## K2CdF6 (space group Fm-3m)
PBEsol results
cell volume V: 574.2 Å³
number of formula units Z: 4

## orthorhombic cobalt orthosilicate (space group Imma)
HSE06 results
conventional cell volume: 552.2 Å³
number of atoms in the cell: 56

## CsK(ClO4)2 (space group R-3m)
HSE06 results
unit cell volume (hexagonal axes): 655.9 Å³
number of formula units Z: 3

## monoclinic K2NaBP2 (space group C2/m)
r²SCAN+rVV10 results
unit cell volume: 637.4 Å³
number of atoms in the cell: 24

## CuAu-type NaBi
SCAN results
unit-cell volume: 55.45 Å³
number of atoms in the cell: 2
volume per atom: 27.72 Å³

## RbMg4P2As (space group P4/mmm)
HSE06 results
volume of the conventional unit cell (Z = 1): 201.6 Å³

## rhombohedral NaBa3SrTa3O12 (space group R-3m)
MACE-MPA-0 (machine-learned potential) results
volume of the conventional unit cell (hexagonal axes): 870.5 Å³
number of formula units Z: 3

## cubic RhNiAl2 (space group Fm-3m)
r2SCAN results
unit cell volume (16 atoms): 201.7 Å³

## tetragonal MgAgZn2 (space group I4/mmm)
HSE06 results
volume of the conventional unit cell: 133.1 Å³
number of atoms in the cell: 8

## rhombohedral H3SCl (space group R3m)
r²SCAN+D4 results
unit cell volume (hexagonal axes): 202.9 Å³
number of atoms in the cell: 15

## spinel FeV2O4
B3LYP results
unit cell volume (Z = 8): 624.4 Å³

## orthorhombic Li2CdGeSe2Te2 (space group Fmm2)
HSE06 results
cell volume V: 886.3 Å³
number of atoms in the cell: 32